{"formula": "MgNb2Pd9", "sg": "P4/mmm", "xc": "DFT-r2SCAN", "EFG tensor eigenvalue V_zz for Mg [×10²¹ V/m²]": 0.16, "Mg quadrupolar asymmetry parameter η_Q": 0.00, "magnitude of the Mg quadrupole coupling constant [MHz]": 0.777, "highest ν_NQR(Mg) [MHz]": 0.233, "EFG tensor eigenvalue V_zz for Nb [×10²¹ V/m²]": 1.12, "Nb quadrupolar asymmetry parameter η_Q": 0.00}